r²SCAN+rVV10 run on Cu3S3SeV [#36] finished: unit cell volume (32 atoms) = 624.3 Å³
PET-OMat-S (machine-learned potential) run on Fe3Ge [#223] finished: unit cell volume (8 atoms) = 96.30 Å³